Q: What does r2SCAN give for Ba3Ir2Ga3 (space group Cmcm, No. 63)?
A: The Im ε_inter at ħω = 0.5 eV is 71, the Im ε_inter at ħω = 0.75 eV is 44, the Im ε_inter at ħω = 1 eV is 24, the Im ε_inter at ħω = 1.25 eV is 19, the Im ε_inter at ħω = 1.5 eV is 20 and the Im ε_inter at ħω = 2 eV is 17.

Task: estimate the r2SCAN result for HfZr (space group P-6m2, No. 187).
Answer: Im ε_inter at ħω = 3 eV 19 and Im ε_inter at ħω = 5 eV 7.7

Task: estimate the r2SCAN result for CaPd4SnP2 (space group P4/mmm, No. 123).
Answer: Im ε_inter at ħω = 0.5 eV 29, Im ε_inter at ħω = 0.75 eV 25, Im ε_inter at ħω = 1 eV 19, Im ε_inter at ħω = 1.25 eV 26, Im ε_inter at ħω = 1.5 eV 23 and Im ε_inter at ħω = 2 eV 11

Task: estimate the r2SCAN result for Hf2BBi (space group R-3m, No. 166).
Answer: Im ε_inter at ħω = 3 eV 14 and Im ε_inter at ħω = 5 eV 11

Task: estimate the r2SCAN result for ThAu2 (space group P6/mmm).
Answer: Im ε_inter at ħω = 0.5 eV 71, Im ε_inter at ħω = 0.75 eV 49, Im ε_inter at ħω = 1 eV 36, Im ε_inter at ħω = 1.25 eV 26, Im ε_inter at ħω = 1.5 eV 23 and Im ε_inter at ħω = 2 eV 17

Q: What does r2SCAN give for BaGa2Al2 (space group P4/nmm, No. 129)?
A: The Im ε_inter at ħω = 3 eV is 19 and the Im ε_inter at ħω = 5 eV is 4.8.

Task: estimate the r2SCAN result for Hf2Pd4ZnAl (space group P-3m1).
Answer: Im ε_inter at ħω = 3 eV 16 and Im ε_inter at ħω = 5 eV 8.4

Q: What does r2SCAN give for Ca4PtSn3 (space group Pmm2, No. 25)?
A: The Im ε_inter at ħω = 3 eV is 11 and the Im ε_inter at ħω = 5 eV is 6.3.